First-principles data

Cs2KSb2Cl9 in P-3m1 | r2SCAN+rVV10 | shortest Sb–Cl bond length: 2.51 Å | shortest Cs–Cl bond length: 3.71 Å | shortest K–Cl bond length: 3.71 Å
CuIn₃Pd₂ in P4/mmm, tetragonal | DFT-r2SCAN | Cu quadrupolar coupling constant C_Q (absolute value): 7.30 MHz | highest Cu NQR frequency: 3.65 MHz